Calculated properties

## NbAgGa<sub>2</sub> in P4/mmm, #123
SCAN results
V/N: 16 Å3/atom